Calculated properties

compound, symmetry, method, result
Br8K6Ra, "Fm-3m, cubic", r2SCAN+SOC, spin splitting of the valence band 0.00 meV; spin-splitting parameter α of the valence band 0.00 eV Å; conduction-electron spin splitting 0.00 meV; spin-splitting coefficient α_CB 0.00 eV Å
keatite (silica), "P43212, tetragonal", r2SCAN+SOC, spin splitting of the valence band 0.00 meV; conduction-electron spin splitting 0.00 meV